DFT results

cubic ZnTa₂N₄ (space group Fd3̄m) was studied in HSE06 hybrid DFT, where its computed min. direct gap equals 1.13 eV, its computed band gap with SOC equals 1.10 eV and its computed spin-orbit-corrected direct band-gap energy equals 1.10 eV.
Within r2SCAN meta-GGA, TlReF6 (space group C2/m) is found to have a depth of the other spin channel's band edge below the valence band maximum of 2.15 eV and an opposite-spin conduction band edge above the CBM of 0.83 eV.
Within AM05, B incorporated on the Si sublattice in orthorhombic Ba₂SiO₄ (1 in 4) is found to have a computed largest energy gap near the Fermi level of 4.307 eV and a computed HOMO-LUMO energy gap ΔEHL of 0.030 eV.
Within DFT (PBEsol), Tl2RuCl2Br4 (space group C2/m) is found to have a density of states N(E) averaged over approximately EF ± 0.2 eV of 0.539 states/eV per atom, a DOS spin polarization near EF of -91.14 % and a maximum spin magnetic moment on a single atom of 1.281 Bohr magnetons.
orthorhombic TmOsB₄ (space group Pbam) was studied in r2SCAN meta-GGA, where its E_f equals -0.67 eV per atom.
monoclinic CsNaVCl₆ (space group C2) was studied in r²SCAN+U+rVV10, where its magnetic moment at the V site equals 0.97 Bohr magnetons.
Within r²SCAN+rVV10 with HSE06 band edges, a Hf monovacancy in monoclinic Tl₂HfSe₃ (space group P2₁/m) (in the growth that favours it most) (remark: further charges may be stable) is found to have an energy of formation for net charge 0 with the electron chemical potential at the VBM of 1.11 eV and an energy of formation for net charge -4 with the electron chemical potential at the VBM of 1.58 eV.
Zr2MnFe3 (space group P63/mmc) was studied in r2SCAN meta-GGA, where its magnitude of CQ(Mn) equals 36.1 MHz, its position of the highest-frequency peak in the manganese NQR spectrum equals 10.8 MHz, its Fe-site Vzz equals -4.45 ×10²¹ V/m² and its electric field gradient asymmetry η at the iron nucleus equals 0.31.
tetragonal AgAl₅ (space group P4/mmm) was studied in r2SCAN meta-GGA, where its unscreened plasma energy of the conduction electrons equals 9.60 eV, its lowest principal unscreened plasma frequency equals 7.44 eV, its lowest bulk plasmon energy equals 15.56 eV, its localised surface plasmon Q factor (−ε1/ε2) for 633 nm light equals 1.0, its αs (opaque sample) equals 13 % and its luminous transmittance of a 10 nm thick film equals 8 %.
rhombohedral RbBiSeS (space group R3m) was studied in r²SCAN+SOC, where its VB spin splitting equals 81 meV, its SOC-induced conduction-band spin splitting equals 0.00 meV and its linear spin-splitting coefficient of the conduction band equals 0.06 eV Å.
BaV7O9 (space group P4/mmm) was studied in HSE06 hybrid DFT, where its computed E_gap equals 0.00 eV.
Within r2SCAN meta-GGA, Mg2InVN4 (space group Pmn21) is found to have a position of the strongest Raman peak of 808 cm⁻¹, a percent area of the most intense Raman band of 19, a scattering efficiency of the strongest Raman line of 230 ×10⁻⁹ per cm per sr, a combined scattering efficiency of all Raman-active modes of 1200 ×10⁻⁹ per cm per sr and an average electronic permittivity εel of 5.81.
orthorhombic Ta₅Nb (space group Cmmm) was studied in r2SCAN meta-GGA, where its Drude plasma frequency equals 8.02 eV, its Fermi-surface rms average of vF equals 5.94 ×10⁵ m/s, its ρ0 × λ equals 4.77 ×10⁻¹⁶ Ω m², its minimum plasma frequency equals 7.51 eV, its maximum Drude plasma frequency equals 8.31 eV and its best-axis ρλ equals 4.39 ×10⁻¹⁶ Ω m².
Within DD-RSH-CAM, Cs2Li2ZrSe4 (space group C222) is found to have a computed direct gap Eg,dir of 4.494 eV.
orthorhombic Bi₂ClF₅ (space group Immm) was studied in r2SCAN meta-GGA, where its me* (DOS) equals 0.72 mₑ, its effective DOS Nc (T = 300 K) equals 1.5e+19 cm^-3, its gap to the next-higher conduction band equals 1.17 eV, its hole effective mass mh* equals 0.96 mₑ, its hole DOS mass mdh equals 1.8 mₑ and its NV (300 K) equals 6e+19 cm^-3.
Within r²SCAN with HSE06 band edges, the Ir₂P/diamond(110) interface (remark: this method failed its lab check) is found to have a ΦBn of 4.37 eV and a ΦBp of 0.93 eV.
Within HSE06 hybrid DFT, Sr2BN2F (space group Pnma) is found to have a computed E_gap of 3.78 eV.
tetragonal Au₃Ge (space group I4/mmm) was studied in Meep, on r²SCAN, where its extinction ratio of the wire-grid polarizer at 193 nm equals 14.8 dB and its wire-grid pass-axis transmission (193 nm) equals 26 %.
an orthorhombic Sr₂GdO₄(010) slab (space group Pbam) (Sr termination above O) was studied in r2SCAN meta-GGA, where its E_vac − EF equals 3.63 eV.
cubic Sr₂GaTcO₆ (space group Fm3̄m) was studied in r2SCAN meta-GGA, where its E_f equals -2.45 eV per atom.
Within DFT-LDA, monoclinic Li₃CrMo₂O₆ (space group C2/m) (remark: not the ground state; doubtful: it includes the strain energy of another functional's geometry) is found to have an E_f of -2.24 eV per atom.
Within r²SCAN+rVV10, monoclinic Cs₂Sr₂NpS₆ (space group C2/m) is found to have a magnitude of CQ(Sr) of 25.6 MHz and a position of the highest-frequency peak in the strontium NQR spectrum of 4.26 MHz.
a cubic GdZn(110) slab (space group Pm3̄m) was studied in r2SCAN meta-GGA, where its r²SCAN adsorption energy E_ads of molecularly adsorbed CH₄ equals -0.14 eV.
orthorhombic BaRuSi (space group Cmcm) was studied in r²SCAN+rVV10, where its L* value equals 65, its CIELAB red-green coordinate a* equals -3, its CIELAB b* (+ yellow, − blue) equals -4 and its C* (CIELAB color) equals 5.
Within r2SCAN meta-GGA, tetragonal TlPuF₄ (space group P4/mmm) is found to have a hull distance of 35 meV/atom, an E_coh of 4.86 eV per atom, a calculated density of 8.16 g/cm^3 and a formation energy E_f calculated with spin–orbit coupling (SOC) of -3.307 eV per atom.
Within r²SCAN+rVV10, monoclinic K₃YPu₂Se₆ (space group C2/m) is found to have a mean Bader charge on potassium atoms of 0.80 e, a mean Bader charge on yttrium atoms of 1.97 e, a mean Bader charge on plutonium atoms of 1.75 e and a mean Bader charge on selenium atoms of -1.31 e.
Within r2SCAN meta-GGA, orthorhombic SnO (space group P2₁2₁2₁) (remark: without LO-TO splitting) is found to have a highest Γ-point phonon frequency of 594 cm⁻¹.
tetragonal ordered PtSe₀.₂₅S₀.₇₅ (space group P4̄m2) (at 300 K) was studied in r2SCAN meta-GGA, where its κ_lat (a axis) equals 50 W m⁻¹ K⁻¹, its κ_lat (b axis) equals 50 W m⁻¹ K⁻¹ and its lattice part of the thermal conductivity along c equals 36 W m⁻¹ K⁻¹.
Within r²SCAN+U, cubic AlNpF₆ (space group Fm3̄m) is found to have a magnetic moment per atom of 0.50 μ_B/atom.
Be incorporated on the Si site in amorphous SiN (atomic ratio Si:N = 42.9:57.1) was studied in HSE06 hybrid DFT (remark: this method missed its lab check in oxides; a learned potential made the glass; only 2 of 6 sites gave a value), where its σ[ε_vert(-2→-1) − E_VBM] over sites equals 0.14 eV.
Ca2MgZn5 (space group Cmcm) was studied in r2SCAN meta-GGA, where its Drude plasma frequency equals 4.41 eV, its Fermi-surface rms average of vF equals 5.66 ×10⁵ m/s, its ρ0 × λ equals 15.5 ×10⁻¹⁶ Ω m², its minimum plasma frequency equals 3.48 eV, its maximum Drude plasma frequency equals 5.16 eV and its best-axis ρλ equals 12.1 ×10⁻¹⁶ Ω m².
a β-CrAsO₄(110) slab (O (out of 3 O) termination above 2 O (out of 3 O) and O) was studied in r²SCAN+U, where its local magnetic moment of the topmost Cr atoms equals 2.38 Bohr magnetons.